[LDA] Al3P2As (P3m1): cell volume = 124.5 Å³, number of formula units Z = 1
[r2SCAN+rVV10] NeIn (No. 164): volume of the conventional unit cell = 147.8 Å³, number of atoms in the cell = 6
[r2SCAN+rVV10] Nb2SbO7F (No. 65): cell volume V (Z = 2) = 262.5 Å³
[r²SCAN] Bi2O2(SO4) (No. 14): unit-cell volume (36 atoms) = 569.5 Å³
[HSEsol] Fe4Ir2GaSi (No. 115): unit cell volume = 101.3 Å³, number of atoms in the cell = 8
[r²SCAN] Rb4MnSe3 (No. 194): cell volume = 713.4 Å³, number of atoms in the cell = 16
[r2SCAN+rVV10] Eu2Br5 (No. 11): unit cell volume = 439.0 Å³, number of atoms in the cell = 14
[HSE] Pb2Cd2SSe3 (No. 160): conventional cell volume (hexagonal axes) = 783.0 Å³, number of formula units Z = 3
[r2SCAN+D4] MoS8 (No. 2): conventional cell volume (72 atoms) = 1579 Å³, volume per atom = 21.93 Å³
[r²SCAN] CdZn4Be3Se8 (No. 1): conventional cell volume = 339.2 Å³, number of atoms in the cell = 16
[r2SCAN+rVV10] LaTeCl (No. 62): cell volume V = 339.0 Å³, number of atoms in the cell = 12
[GGA-PBEsol] sulvanite Cu3NbS4 (P-43m): unit-cell volume (Z = 1) = 160.6 Å³, volume per atom = 20.07 Å³
[GGA-PBE] Y3ScO6 (No. 148): cell volume V (hexagonal axes) = 859.2 Å³, number of atoms in the cell = 60
[r²SCAN] beta-SrBr2: conventional cell volume (12 atoms) = 406.1 Å³
[r²SCAN] Li2HOI (Pnma): unit cell volume = 382.6 Å³, number of atoms in the cell = 20
[r2SCAN+rVV10] Rb3LaCl6 (No. 148): volume of the conventional unit cell (hexagonal axes, Z = 3) = 1106 Å³, volume per atom = 36.85 Å³
[r2SCAN-L] V4B2SnGe (No. 187): unit-cell volume = 105.4 Å³, number of formula units Z = 1, volume per atom = 13.18 Å³
[PET-OMat-S (machine-learned potential)] Hf6ScGaN (No. 156): unit cell volume = 175.4 Å³, number of atoms in the cell = 9, volume per atom = 19.49 Å³
[PET-OMAD-S (machine-learned potential)] In2Sc3P4N (No. 8): volume of the conventional unit cell (Z = 2) = 367.7 Å³, volume per atom = 18.39 Å³
[r²SCAN] Na2MgSnS4 (I-42m): conventional cell volume (16 atoms) = 415.2 Å³
[Tersoff (force field)] zinc-blende SiGe (No. 216): unit-cell volume = 170.2 Å³, number of formula units Z = 4, volume per atom = 21.27 Å³
[r²SCAN] Cs2NiAs2 (No. 63): volume of the conventional unit cell (20 atoms) = 726.6 Å³
[GGA-PBE] Mn3RhN (Pm-3m): unit cell volume = 53.47 Å³, number of formula units Z = 1, volume per atom = 10.69 Å³
[PET-OMat-S (machine-learned potential)] PbB2Te4 (No. 97): unit-cell volume (14 atoms) = 395.5 Å³
[PBE0] CaAlSiN3 (No. 9): cell volume (24 atoms) = 279.8 Å³, volume per atom = 11.66 Å³
[GGA-PBEsol] In5N3P2 (R3m): unit cell volume (hexagonal axes, Z = 3) = 571.1 Å³, volume per atom = 19.04 Å³
[r²SCAN] BaSn2P2 (No. 166): conventional cell volume (hexagonal axes, 15 atoms) = 418.5 Å³
[r²SCAN] CaMg2Ga6 (No. 191): unit cell volume (Z = 1) = 177.1 Å³
[GGA-PBEsol] Hf2RuPdP2 (No. 25): cell volume V (6 atoms) = 103.6 Å³
[r²SCAN] LiPd3In4 (No. 229): volume of the conventional unit cell (Z = 2) = 280.6 Å³
[GGA-PBEsol] Co3Cu4 (No. 166): unit-cell volume (hexagonal axes, Z = 3) = 229.5 Å³, volume per atom = 10.93 Å³
[r²SCAN] Mn5Ga2Si (No. 139): unit-cell volume (Z = 2) = 205.0 Å³